When the (0 1 0) face of monoclinic Sr4Te3S [P2/c] (Sr2TeS termination above 2 Sr, from the bulk band edges) is calculated with HSE, the CBM depth below vacuum is 2.15 eV.

We ran HSE on the (001) surface of Pr6RuBr10 [P-1] (ending in Br over Br, Br and Pr, from the bulk band edges) (remark: 4f levels left out) and found that its CBM depth below vacuum is 3.51 eV.

When the (100) surface of KAsOF4 [P21/c] (ending in K over F, from the bulk band edges) is calculated with HSE, the CBM depth below vacuum is 2.43 eV.